Task: estimate the r²SCAN result for B2 Co3 Dy1 (No. 191).
Answer: heat of formation -0.43 eV per atom

Task: estimate the r²SCAN result for Zr<sub>7</sub>Sn (Fm-3m, cubic).
Answer: Zr 4d projected DOS at the Fermi level (states/eV per Zr atom) 1.29, Sn 5s projected DOS at the Fermi level (states/eV per Sn atom) 0.012 and Sn 5p projected DOS at the Fermi level (states/eV per Sn atom) 0.18

Q: What does HSE06 give for Ba<sub>2</sub>NCl (R3m, rhombohedral)?
A: The computed direct gap E<sub>g</sub>^dir is 2.28 eV and the computed band gap including spin-orbit coupling is 2.26 eV.

Q: What does r2SCAN+rVV10 give for boron monosulfide (R3m, rhombohedral)?
A: The V/N is 13.8 A^3/atom.

Task: estimate the r²SCAN result for Hf<sub>8</sub>CN<sub>4</sub> (R-3m, rhombohedral).
Answer: imaginary part of the dielectric constant due to interband transitions at 0.5 eV 33, imaginary part of the dielectric constant due to interband transitions at 0.75 eV 27, imaginary part of the dielectric constant due to interband transitions at 1 eV 32, imaginary part of the dielectric constant due to interband transitions at 1.25 eV 30, imaginary part of the dielectric constant due to interband transitions at 1.5 eV 23 and imaginary part of the dielectric constant due to interband transitions at 2 eV 19

Q: What does DD-RSH-CAM give for AgCs<sub>2</sub>AlF<sub>6</sub> (Fm-3m, cubic)?
A: The computed lowest direct bandgap is 9.139 eV.

Task: estimate the r²SCAN result for Pd<sub>8</sub>AuGe<sub>2</sub> (Immm, orthorhombic).
Answer: Pd 4d projected DOS at the Fermi level (states/eV per Pd atom) 0.31, Au 5d projected DOS at the Fermi level (states/eV per Au atom) 0.24, Ge 4s projected DOS at the Fermi level (states/eV per Ge atom) 0.095 and Ge 4p projected DOS at the Fermi level (states/eV per Ge atom) 0.38

Q: What does r2SCAN+rVV10 shifted to the HSE06 gap give for C21H19P (P1)?
A: The real part of the refractive index at 589 nm with the electric field 19° off the b axis is 1.83, the index of refraction at 20° to the a-axis for a wavelength of 589 nm is 1.89 and the refractive index at 36° from [001] at a wavelength of 589 nm is 2.09.

Task: estimate the MACE-MPA-0 (machine-learned potential) result for Cd5HgO6 (C2/m).
Answer: V/N 13.9 A^3/atom

Q: What does r²SCAN give for InAlO<sub>3</sub> (P6<sub>3</sub>/mmc, hexagonal)?
A: The u<sub>rms</sub> of In along c at 298 K is 0.078 angstrom, the rms vibrational amplitude of indium in a direction perpendicular to c at 298 K is 0.054 angstrom, the u<sub>rms</sub> of Al along c at 298 K is 0.057 angstrom, the rms vibrational amplitude of aluminum in a direction perpendicular to c at 298 K is 0.058 angstrom, the u<sub>rms</sub> of O along c at 298 K is 0.065 angstrom and the rms vibrational amplitude of oxygen in a direction perpendicular to c at 298 K is 0.068 angstrom.

Task: estimate the r²SCAN result for La<sub>2</sub>C<sub>2</sub>Bi (C2/c, monoclinic).
Answer: unscreened free-carrier plasma energy ħω_p 2.42 eV, smallest eigenvalue of the unscreened plasma frequency tensor 1.98 eV, energy of the lowest-lying plasmon 9.98 eV, solar absorptivity of the opaque material 62 %, daylight transmittance of a 10 nm film 39 % and spectral width of the hyperbolic regime 0.02 eV

Task: estimate the r2SCAN+rVV10 result for AuGaSe<sub>2</sub> (C2, monoclinic).
Answer: V<sub>zz</sub> at the Ga nucleus -3.58 ×10²¹ V/m², Ga quadrupolar asymmetry parameter η<sub>Q</sub> 0.73, Ga NQCC (absolute value) 14.8 MHz and highest NQR transition frequency for Ga 8.02 MHz

Task: estimate the r²SCAN result for LaScTiIr<sub>2</sub> (I-4m2, tetragonal).
Answer: spectral position of the reflectivity minimum 470 nm and dip reflectivity R<sub>dip</sub> 44 %

Task: estimate the r2SCAN+U+rVV10 result for ZnMn<sub>5</sub>Cl<sub>12</sub> (C2/m, monoclinic).
Answer: net magnetization 0.14 T

Task: estimate the PET-OMat-S (machine-learned potential) result for Mn<sub>2</sub>SiSe<sub>4</sub> (I-42m, tetragonal) (remark: doubtful: it relaxed to a cell whose proportions differ from the given one's by over 8%).
Answer: bulk elastic modulus 32 GPa

Task: estimate the r2SCAN+rVV10 result for C17H19IN2O (P-1).
Answer: V<sub>zz</sub> at the O nucleus -16.9 ×10²¹ V/m², O quadrupolar asymmetry parameter η<sub>Q</sub> 0.04, O NQCC (absolute value) 10.4 MHz, highest NQR transition frequency for O 3.13 MHz, V<sub>zz</sub> at the I nucleus 108 ×10²¹ V/m² and I quadrupolar asymmetry parameter η<sub>Q</sub> 0.11